Simulation summary

crystal & space group & system & functional & remark & result \\
\hline
Mg4TiN4 & P-1 & O on N's site, site 2i at 0.34 0.32 0.53, in the growth that favours it most & r2SCAN with HSE06 band edges & further charges may be stable & formation energy with Fermi level at valence band top (charge +1) -1.91 eV \\
AgCuIn$_2$Te$_4$ & I-4, tetragonal & - & r²SCAN & - & calculated band gap 0.44 eV \\